Computed values

Compound & Symmetry & Theory & Result \\
\hline
NbO$_2$F & Cc & r2SCAN+rVV10 & signed distance to the hull of all other phases (positive above) 3 meV atom⁻¹ \\
Nb$_8$Ba$_5$O$_{18}$ & P4/mmm & r2SCAN & signed distance to the hull of all other phases (positive above) 14 meV atom⁻¹; cohesive energy of the solid 6.59 eV atom⁻¹; total density of states (TDOS) at E$_F$ 0.27 per eV per atom \\
Li3Mn2NiP3 & P4/nmm & r2SCAN & signed distance to the hull of all other phases (positive above) 58 meV atom⁻¹; total density of states (TDOS) at E$_F$ 0.16 per eV per atom \\
Ga$_3$Si$_2$HSe$_3$ & P-3m1 & r2SCAN+rVV10 & signed distance to the hull of all other phases (positive above) 17 meV atom⁻¹ \\
Mg$_7$Y$_2$S$_{10}$ & C2/m & PBE & signed distance to the hull of all other phases (positive above) 16 meV atom⁻¹ \\
Pd$_2$S$_3$Cl & C2/m & r2SCAN+rVV10 & signed distance to the hull of all other phases (positive above) 26 meV atom⁻¹ \\
Bi$_4$Y$_3$O$_8$Cl$_5$ & P4mm & r2SCAN+rVV10 & signed distance to the hull of all other phases (positive above) 45 meV atom⁻¹ \\
ThBaTe$_4$ & P2$_1$ & r2SCAN+rVV10 & signed distance to the hull of all other phases (positive above) -23 meV atom⁻¹; cohesive energy of the solid 4.59 eV atom⁻¹ \\
TcCl2F2 & I-42m & r2SCAN & signed distance to the hull of all other phases (positive above) 28 meV atom⁻¹ \\
Ti$_2$AlCsO$_6$ & P-1 & r2SCAN+rVV10 & signed distance to the hull of all other phases (positive above) 13 meV atom⁻¹ \\
La$_2$CsTe$_3$ & R3m & r2SCAN & signed distance to the hull of all other phases (positive above) 20 meV atom⁻¹; total density of states (TDOS) at E$_F$ 0.36 per eV per atom \\
VAlO$_4$ & Cmcm & r2SCAN+rVV10 & signed distance to the hull of all other phases (positive above) 10 meV atom⁻¹ \\